Simulation summary

crystal  symmetry  system  functional  remark  result  lab value
half-Heusler ErPdBi  -  -  HSE06  -  lowest zone-center optical phonon frequency (negative if imaginary) 119.0 cm-1  -
trigonal Ga3N2As  #156  +2% biaxial strain in (10-10), no Poisson relaxation  r2SCAN  -  lowest zone-center optical phonon frequency (negative if imaginary) 49.21 cm-1  -
ZnS  P63mc  at 10 GPa  r2SCAN  -  lowest zone-center optical phonon frequency (negative if imaginary) 19.22 cm-1; mean electronic dielectric constant ε∞ 5.480; static refractive index n(0) averaged over directions 2.341; birefringence n∥ − n⊥ relative to the optic axis 0.004  ZnS (phase not stated) at ambient pressure: electronic permittivity 5.13 (single crystal, square of refractive index extrapolated to long wavelength, prism refraction), refractive index 2.36 (optical region); ZnS (wurtzite, P63mc) at ambient pressure: size of the birefringence 0.004 (single crystal, at 1400 nm)
rhombohedral Cd2Mg3SSe4  #160  -  r2SCAN  -  lowest zone-center optical phonon frequency (negative if imaginary) 27.90 cm-1  -
CsZn4BiAs2  P4/mmm  +1% uniaxial strain along [001]  r2SCAN  -  lowest zone-center optical phonon frequency (negative if imaginary) -41.18 cm-1  -
orthorhombic Mn2OsSi  #47  -  PBEsol  doubtful  lowest zone-center optical phonon frequency (negative if imaginary) 123.8 cm-1  -
rhombohedral La3N2  #166  in the unit cell of Y3N2  r2SCAN+D3(BJ)  -  lowest zone-center optical phonon frequency (negative if imaginary) 89.52 cm-1  -
tetragonal BaSrSb  #129  -  PET-OMat-S (machine-learned potential)  -  lowest zone-center optical phonon frequency (negative if imaginary) 50.20 cm-1  -